Simulation summary

1. pyrite-type MnTe2 in Pa-3: r2SCAN spin magnetic moment of Mn 4.40 μ_B [experiment: ordered moment = 5 μB (cubic, for Mn, 4.2 K)]